tetragonal LaCuSbO (P4/nmm) by r2SCAN → La 5d PDOS at E$_{F}$ (states/eV/La atom) 0.10, La 4f PDOS at E$_{F}$ (states/eV/La atom) 0.038, Cu 3d PDOS at E$_{F}$ (states/eV/Cu atom) 0.27, Sb 5s PDOS at E$_{F}$ (states/eV/Sb atom) 0.024, Sb 5p PDOS at E$_{F}$ (states/eV/Sb atom) 0.80, O 2p PDOS at E$_{F}$ (states/eV/O atom) 0.044
Zn2Ga3Al7 (P2/m) by r2SCAN → ε″ (interband, 0.5 eV) 267, ε″ (interband, 0.75 eV) 171, ε″ (interband, 1 eV) 120, ε″ (interband, 1.25 eV) 71, ε″ (interband, 1.5 eV) 51, ε″ (interband, 2 eV) 25
trigonal TiTa$_{3}$Al$_{2}$C$_{2}$ (P3m1) by r2SCAN → stiffness coefficient c$_{11}$ 357 GPa, stiffness coefficient c$_{12}$ 117 GPa, stiffness coefficient c$_{13}$ 112 GPa, stiffness coefficient c$_{33}$ 333 GPa, stiffness coefficient c$_{44}$ 152 GPa, stiffness coefficient c$_{14}$ 4.5 GPa
Ca3Hg3Sb4 (Cmc21) by Boltzmann equation in r²SCAN (remark: without scattering by electrons; metallic, and in good metals electrons carry most of the heat; the lattice part leaves out scattering by electrons, so may be too high) → κ$_{L}$ anisotropy (max/min) at 300 K from the r²SCAN phonon BTE 1.58, lattice thermal conductivity along the least conductive direction at 300 K (BTE, r2SCAN) 0.25 W/m·K, mean κ$_{lat}$ at T = 300 K obtained by solving the phonon Boltzmann equation with r2SCAN force constants 0.31 W/m·K
triclinic CuMn$_{7}$(PO$_{4}$)$_{12}$ (P1) by r²SCAN+U → on-site magnetic moment m_Cu 0.38 μ_B
hexagonal ZrAuZn (P$\bar{6}$2m) by r2SCAN → ω$_{p}$ 2.75 eV, root-mean-square Fermi velocity 3.99 ×10⁵ m/s, bulk resistivity × electron mean free path 26.7 ×10⁻¹⁶ Ω m², smallest principal plasma frequency 0.84 eV, max. plasma freq. 4.61 eV, resistivity–mean free path product along the best axis 9.77 ×10⁻¹⁶ Ω m²
Tl2TeBr4 (I4/mmm) by HSE06 → calculated band gap 2.17 eV
triclinic MgAl$_{2}$SeS$_{2}$Te (P1) by LDA → calculated band gap 2.15 eV
orthorhombic AgMnO$_{3}$ (Cmmm) by r²SCAN+U → optical dielectric constant (real part, 633 nm) 6.7, optical dielectric constant (imaginary part, 633 nm) 9.1
Al$_{2}$HfO$_{5}$ glass, C in an interstitial position (C$_{i}$), mean over sites by HSE06 (remark: this method failed its lab check; a learned potential made the glass) → (0/1-) defect level above the top of the valence band 3.68 eV, (0/1-) defect level below the bottom of the conduction band 2.05 eV, (1-/2-) defect level above the top of the valence band 3.72 eV, (1-/2-) defect level below the bottom of the conduction band 2.02 eV, (2-/3-) defect level above the top of the valence band 4.66 eV, (2-/3-) defect level below the bottom of the conduction band 1.07 eV
triclinic CsMnSn$_{3}$O$_{8}$ (P1) by r²SCAN+U → electron occupation of the 5p subshell per cesium atom 5.9, Cs 5p-band center vs. VBM (occupied states) -7.34 eV, electron occupation of the 3d subshell per manganese atom 4.9, Mn 3d-band center vs. VBM (occupied states) -3.40 eV, electron occupation of the 5s subshell per tin atom 0.7, Sn 5s-band center vs. VBM (occupied states) -7.50 eV
tetragonal MnFeAs by r2SCAN → ε″ (interband, 3 eV) 11, ε″ (interband, 5 eV) 8.5
tetragonal LaPd$_{2}$AsP (P4/nmm) by r2SCAN → worst-axis resistivity scaling figure of merit ρ$_{0}$ × λ 43.5 ×10⁻¹⁶ Ω m²
monoclinic C$_{2}$H$_{5}$NS (P2$_{1}$/c) by r²SCAN+rVV10 → E$_{form}$ -0.18 eV per atom
tetragonal Y$_{4}$RhIr$_{3}$ (P4/mmm) by r2SCAN → volume 19.9 Å³ per atom
orthorhombic Ca$_{2}$IrPdAl$_{4}$ (Amm2) by r2SCAN → wavelength at the reflectance minimum 480 nm, reflectivity at the dip 41 %
trigonal BiB$_{2}$O$_{4}$F (P3$_{2}$), Be incorporated on the B sublattice (BeB), site 3a at 0.02 0.4 0.45 by r²SCAN with HSE06 band edges (remark: further charges may be stable) → (0/1-) defect level above the top of the valence band 1.25 eV, (0/1-) defect level below the bottom of the conduction band 4.70 eV
RuAl5 (I4/mcm) by r2SCAN → Ru 4d PDOS at E$_{F}$ (states/eV/Ru atom) 0.50, Al 3p PDOS at E$_{F}$ (states/eV/Al atom) 0.32
TaMo2Mn (Immm) by HISS → calculated band gap 0.00 eV
Ta2Se3 (P21/m), -2.4% biaxial strain in the (100) plane by r2SCAN → lowest zone-centre optic mode frequency (negative when imaginary) 76.94 cm-1
La2Au4GeBi (P-3m1) by r2SCAN → DOS at the Fermi level (SOC included) 0.40 per eV per atom
monoclinic Mg$_{2}$HfZrN$_{4}$ (P2/m), hole transport by HSE06 + SOC → Seebeck coefficient at 300 K and a carrier concentration of 1e+18 cm⁻³ 563 μV K⁻¹, Seebeck coefficient at 300 K and a carrier concentration of 1e+19 cm⁻³ 372 μV K⁻¹, Seebeck coefficient at 300 K and a carrier concentration of 1e+20 cm⁻³ 213 μV K⁻¹, Seebeck coefficient at 300 K and a carrier concentration of 1e+21 cm⁻³ 76 μV K⁻¹
monoclinic FeTlNa2O4 (No. 10) by r²SCAN+U → net spin moment 0.00 Bohr magnetons per atom
Zr3O2 (R-3c) by MS1 → electronic density of states near the Fermi level (within about 0.4 eV) 0.272 states/eV per atom